| Compound | Symmetry | Method | Remark | Result |
|---|---|---|---|---|
| Rh₃SBr₇ | P3m1 | r²SCAN+rVV10 | - | unit-cell volume 265.0 Å³; number of formula units Z 1 |
| Hf₄GePN₂ | P6̄m2 | r²SCAN | - | unit-cell volume 119.3 Å³; number of formula units Z 1; volume per atom 14.91 Å³ |
| Al₄Co₃Pt | P4/mmm | PBEsol | - | unit-cell volume 96.17 Å³; number of formula units Z 1 |
| SrAu2SnSe4 | I222 | PET-MAD-S 1.6 (machine-learned potential) | doubtful: it relaxed to a cell whose proportions differ from the given one's by over 8% | unit-cell volume 446.2 Å³; number of formula units Z 2 |
| Cu₈Pd₁₂V₃P₆ | Fm3̄m | PBE | - | unit-cell volume (116 atoms) 1687 Å³; volume per atom 14.54 Å³ |
| ZnBeSi₂P₄ | I4̄ | r²SCAN | - | unit-cell volume 284.6 Å³; number of formula units Z 2 |
| Sn₂Mo | Fddd | SevenNet-0 (machine-learned potential) | - | unit-cell volume (48 atoms) 1030 Å³ |
| ZnCdS₂ | P4̄m2 | Stillinger-Weber (force field) | - | unit-cell volume 88.63 Å³; number of formula units Z 1 |
| Zn₂PtTi | Fm3̄m | r²SCAN | - | unit-cell volume (16 atoms) 230.1 Å³ |
| CaSrNI | R3m | HSE06 | - | unit-cell volume (hexagonal axes, 12 atoms) 298.3 Å³ |
| RbNbO3 | P4mm | PET-OMAD-S (machine-learned potential) | - | unit-cell volume 80.21 Å³; number of atoms in the cell 5 |
| Hf₅BN₄ | I4/m | vdW-DF3-opt1 | - | unit-cell volume 238.3 Å³; number of atoms in the cell 20 |